DFT results

crystal	functional	remark	out-of-plane optical permittivity ε∞,⊥ of the film
Fm-3m MgO (100)/Im-3m Ta (100)	r²SCAN+rVV10	this method missed its lab check	3.02
Fm-3m SrF2 (110)/Im-3m Ta (110)	r²SCAN+rVV10	this method missed its lab check	2.18